DFT results

With r2SCAN, we obtain for Hf3MoC4 in R-3m a bare intraband plasma frequency ħω_p of 2.80 eV, an energy of the lowest plasmon mode of 22.09 eV, a total solar absorptance of an opaque surface of 47 %, a light transmittance τv of a 10 nm layer of 34 %, a width of the hyperbolic frequency range of 0.00 eV and a mean imaginary dielectric constant ε₂ due to interband transitions at wavelengths of 800 to 2500 nm of 36.

With r²SCAN+rVV10, we obtain for orthorhombic Ca1 Sb5 Y4 in Immm, #71 a bare intraband plasma frequency ħω_p of 2.56 eV, a minimum Drude plasma frequency over polarization directions of 2.04 eV, an energy of the lowest plasmon mode of 14.71 eV, a total solar absorptance of an opaque surface of 62 %, a light transmittance τv of a 10 nm layer of 48 % and a width of the hyperbolic frequency range of 0.00 eV.

Calculations on tetragonal Cu1 Pd14 Ta1 in P4/mmm, #123 with r2SCAN yield a bare intraband plasma frequency ħω_p of 4.26 eV, a minimum Drude plasma frequency over polarization directions of 3.74 eV, an energy of the lowest plasmon mode of 8.19 eV, a LSPR quality factor −ε′/ε″ (λ = 633 nm) of 0.51, a total solar absorptance of an opaque surface of 31 % and a light transmittance τv of a 10 nm layer of 20 %.

With r2SCAN, we obtain for tetragonal Ho2 In1 Pd2 in P4/mbm, #127 a bare intraband plasma frequency ħω_p of 3.82 eV, a minimum Drude plasma frequency over polarization directions of 3.43 eV, an energy of the lowest plasmon mode of 12.89 eV, a LSPR quality factor −ε′/ε″ (λ = 633 nm) of 0.17, a total solar absorptance of an opaque surface of 40 % and a light transmittance τv of a 10 nm layer of 32 %.